First-principles data

1. Ni$_{3}$Sn$_{4}$ in C2/m: DFT (r2SCAN) pressure coefficient of the highest-frequency mode 4.2 cm-1/GPa, −d ln ω$_{max}$/d ln V 1.95, lowest mode Grüneisen parameter γ$_{i}$, excluding modes below 50 cm-1 1.4, K$_{0}$ 111 GPa
2. K2TlSnBr6 in P21/c: r2SCAN+rVV10 unsigned on-site spin magnetic moment (Sn, w/ SOC) 0.16 μB